HSE06 gives Zn2CdSe3 (Cmc21) a computed band gap of 2.04 eV.
r²SCAN+U gives Na3MnCr2O6 (C2/m) an energy above hull of 22 meV/atom and a density of 4.35 g/cm³.
r²SCAN predicts that AgFeHf2 (P4/mmm) has a states at Fermi level with spin-orbit coupling of 0.69 per eV per atom.
r²SCAN predicts that IrCoMnNb (Pmmm) has a plasma frequency of 4.51 eV, a rms Fermi velocity of 5.07 ×10⁵ m/s, a resistivity times mean free path of 12.9 ×10⁻¹⁶ Ω m², a lowest plasma frequency of 3.74 eV, a highest plasma frequency of 5.06 eV and a resistivity times mean free path along best axis of 10.5 ×10⁻¹⁶ Ω m².
r²SCAN predicts that Nb3Se4 (P63/m) has an energy of formation of -1.03 eV per atom.
r²SCAN gives ordered In0.5Ga0.5P0.75As0.25 (Fmm2) a computed band gap of 1.06 eV.
r²SCAN gives IrY2O6 (P212121) a largest atomic moment of 1.05 μB, a magnetisation of 0.00 T and a lead of parallel spins over the best other order of -39 meV per magnetic atom.
r²SCAN gives Ga2CuPdSr (P4/nmm) a mean Bader charge (Sr) of 1.38 e, a mean Bader charge (Pd) of -0.69 e, a mean Bader charge (Cu) of -0.60 e and a mean Bader charge (Ga) of -0.05 e.
rVV10 gives C3BrN (P21/m) (at 2 GPa) a lowest optical phonon at the zone centre (negative if imaginary) of 52.91 cm⁻¹.
r²SCAN gives Ti2PdSn (P4/mmm) a sizes of spin moments (with spin-orbit coupling, Ti) of 0.88 μB and a net spin moment (with spin-orbit coupling) of 2.27 μB per formula unit.
HSE06 predicts that rock salt KH has a highest vibration at Γ, without the longitudinal shift, in HSE06 of 454 cm⁻¹, a strength of the strongest infrared line in HSE06 of 2896 km/mol per formula unit, a strength per volume of all the infrared lines in HSE06 of 63.34 km/mol per Å³, a share of the strongest infrared line in the strength of all, in HSE06 of 100 % and a frequency of the strongest infrared line in HSE06 of 454 cm⁻¹.
r²SCAN+rVV10 gives In2Se5 (C2/m) a barrier to sliding of 2.48 meV/Å² and a barrier to sliding, at the harder gap if there are two of 2.48 meV/Å².
HSE06 predicts that ordered Ba0.5Sr0.5TiO3 (P4/mmm) has a net moment of 0.00 μB per atom.
r²SCAN+rVV10 predicts that C16H8N4O4 (P-1) has a mean Bader basin volume (C) of 8.5 Å³, a mean Bader basin volume (H) of 4.6 Å³, a mean Bader basin volume (O) of 16.5 Å³ and a mean Bader basin volume (N) of 14.6 Å³.
HSE06 predicts that the point defect Au_Si in a-Si40N40O20 (remark: this method missed its lab check in oxides; a learned potential made the glass; only 3 of 6 sites gave a value) has a standard deviation over sites of the vertical level above valence band (charge 0 to -1) of 0.41 eV and a standard deviation over sites of the vertical level above valence band (charge -1 to 0) of 0.43 eV.
r²SCAN+rVV10 with HSE06 band edges predicts that the point defect H_i in CuYBaSe3 (Cmcm) (in the growth that favours it most) (remark: further charges may be stable) has a formation energy with Fermi level in mid gap of 1.89 eV.
r²SCAN predicts that Ta3WMn4 (Pmmm) has a resistivity times mean free path along worst axis of 22.5 ×10⁻¹⁶ Ω m².
HISS gives Ga2Mn2YC (P4/mmm) a volume of 15.6 Å³ per atom.
r²SCAN predicts that Np3AgTl2O12 (R-3m) has a computed least direct gap with spin-orbit coupling of 0.59 eV.
r²SCAN gives LiScSeS (R3m) a volume of 19.2 Å³ per atom.
r²SCAN predicts that ZnGdAsO (P4/nmm) (at 600 K) has a lattice thermal conductivity within one 100 nm grain (a) of 3.2 W/(m K), a lattice thermal conductivity within one 100 nm grain (b) of 3.2 W/(m K) and a lattice thermal conductivity within one 100 nm grain (c) of 0.86 W/(m K).
r²SCAN+rVV10 gives the neutral point defect V_As in anti-Ruddlesden–Popper Ba4As2O (As-rich) a unrelaxed formation energy of 3.99 eV.
r²SCAN predicts that a neutral In vacancy (site 2 of 2) in Pt12PdIn3 (P4/mmm) (32-atom cell, from the pure elements) has a defect formation energy of 2.71 eV.
HSE06 predicts that Nb2WC3 (Amm2) (on the lattice of WMo2C3) has a computed band gap of 0.00 eV.
r²SCAN with HSE06 band edges predicts that the point defect Nb_W in orthorhombic W3Y2O12 (site 8d at 0.14 0.11 0.38) has an emission width at 300 K (electron capture at charge 0) of 0.63 eV.
r²SCAN gives MoFeO4F (C2/c) a largest altermagnetic splitting of 0.33 eV, a mean altermagnetic splitting of 0.070 eV and a lead of the best altermagnetic order over the best other of 4.2 meV per magnetic atom.
r²SCAN+rVV10 predicts that IrTe6Cl3 (R-3c) has an elastic constant (C11) of 42.6 GPa, an elastic constant (C12) of 13.1 GPa, an elastic constant (C13) of 13.9 GPa, an elastic constant (C33) of 66.2 GPa, an elastic constant (C44) of 4.6 GPa and an elastic constant (C14) of 5.9 GPa.
r²SCAN gives amorphous Fe67B24Si9 (remark: a learned potential made the glass; this method failed its lab check) a vibrational thermal conductivity at 300 K of 0.86 W/(m K).
r²SCAN gives PdNbMnSe4 (Cm) an electrons per atom (filled shells, Mn 3d) of 5.4, a band centre from the Fermi level (filled shells, Mn 3d) of -3.48 eV, an electrons per atom (filled shells, Pd 4d) of 9.0, a band centre from the Fermi level (filled shells, Pd 4d) of -3.49 eV, an electrons per atom (filled shells, Nb 4d) of 4.0 and a band centre from the Fermi level (filled shells, Nb 4d) of -3.41 eV.
r²SCAN+rVV10 predicts that Sr2Se3 (C2/c) has an electrons per atom (filled shells, Se 4p) of 5.0 and a band centre from the valence band top (filled shells, Se 4p) of -1.81 eV.
r²SCAN predicts that Ti4GaC2 (Cmcm) has a plasma frequency of 3.40 eV, a rms Fermi velocity of 3.35 ×10⁵ m/s, a resistivity times mean free path of 15.1 ×10⁻¹⁶ Ω m², a lowest plasma frequency of 2.66 eV, a highest plasma frequency of 4.47 eV and a resistivity times mean free path along best axis of 9.09 ×10⁻¹⁶ Ω m².
r²SCAN gives FePt3 (Pmmn) a states at Fermi level with spin-orbit coupling of 0.70 per eV per atom and a cohesive energy with spin-orbit coupling of 5.23 eV/atom.